Calculated properties

Crystal	Space group	Theory	Result
CoGeMn	Ima2, #46	DFT-r2SCAN	cell volume (Z = 12) 466.2 Å³
Nb2Tc	I4/mmm, #139	DFT-r2SCAN	cell volume V (6 atoms) 100.2 Å³